Simulation summary

When orthorhombic K2SiAs2 (Ibam) is calculated with r2SCAN, the cell volume is 593.1 Å³, the number of formula units Z is 4 and the volume per atom is 29.66 Å³.
When tetragonal PdLaGe2Si (I4mm) is calculated with r2SCAN, the volume of the conventional unit cell is 195.7 Å³ and the number of atoms in the cell is 10.
When tetragonal BeZnSi2N4 (I-4) is calculated with HSE06, the unit cell volume is 148.2 Å³ and the number of formula units Z is 2.
When trigonal Mo7Li5Si4N18 (P3m1) is calculated with PBEsol, the volume of the unit cell is 335.2 Å³ and the number of formula units Z is 1.
We ran PBE on GaBAsSb (R3m) and found that its unit-cell volume (hexagonal axes, 12 atoms) is 252.8 Å³ and its volume per atom is 21.07 Å³.
We ran rev-vdW-DF2 on trigonal Y3CSe2 (P-3m1) and found that its conventional cell volume (6 atoms) is 126.6 Å³.
When monoclinic TiZrHf2Te8 (P2/m) is calculated with optB88-vdW, the unit cell volume is 358.7 Å³, the number of formula units Z is 1 and the volume per atom is 29.89 Å³.
We ran r2SCAN on rhombohedral YNaSe2 (R-3m) and found that its cell volume (hexagonal axes, 12 atoms) is 307.2 Å³.
We ran PBEsol on hexagonal PbAgSm (P6_3mc) and found that its unit cell volume (6 atoms) is 152.8 Å³ and its volume per atom is 25.47 Å³.
When monoclinic Al7InAs7P (Cm) is calculated with PBEsol, the unit-cell volume is 742.5 Å³ and the number of formula units Z is 2.
When rhombohedral Tc2NiMgO6 (R3) is calculated with r2SCAN+U, the volume of the unit cell (hexagonal axes, Z = 3) is 316.5 Å³.
When monoclinic diarsenic tritelluride (As2Te3) (C2/m) is calculated with SevenNet-l3i5+D3(BJ) (machine-learned potential), the unit cell volume (Z = 4) is 549.5 Å³.
We ran HSE06 on tetragonal ZnPd5Zr (P4/mmm) and found that its conventional cell volume is 113.5 Å³ and its number of atoms in the cell is 7.
When hexagonal disodium diselenide (Na2Se2) (P6_3/mmc) is calculated with HSEsol, the unit cell volume (Z = 2) is 198.2 Å³.
We ran HSE06 on Cd2Zn3Se5 (I-4m2) and found that its unit-cell volume is 507.4 Å³ and its number of atoms in the cell is 20.
We ran PBEsol on tetragonal LiSbS2 (P4/mmm) and found that its volume of the conventional unit cell (Z = 1) is 77.70 Å³.
When tetragonal In2AuAgTe4 (P-42m) is calculated with r2SCAN, the volume of the conventional unit cell (16 atoms) is 554.7 Å³.
We ran PBEsol on MgCd2Sc6Pb3 (C2/m) and found that its unit cell volume (Z = 2) is 530.7 Å³ and its volume per atom is 22.11 Å³.
When monoclinic SnSrK2I6 (P2_1/c) is calculated with r2SCAN, the unit cell volume (20 atoms) is 881.4 Å³.
We ran LDA on NaLiSe2 (P63/mmc) and found that its conventional cell volume is 164.4 Å³, its number of atoms in the cell is 8 and its volume per atom is 20.55 Å³.
When Ni3Cu4 (C2/m) is calculated with PET-OMat-S (machine-learned potential), the unit cell volume (Z = 2) is 161.4 Å³ and the volume per atom is 11.53 Å³.
When antifluorite dilithium sulfide is calculated with MS2, the conventional cell volume (Z = 4) is 182.9 Å³.
When monoclinic BiLiNaSbSe4 (P2/m) is calculated with r2SCAN+rVV10, the volume of the unit cell (Z = 1) is 196.9 Å³ and the volume per atom is 24.61 Å³.
When rhombohedral Hf2CSi (R-3m) is calculated with SevenNet-0 (machine-learned potential), the unit cell volume (hexagonal axes, Z = 3) is 189.3 Å³.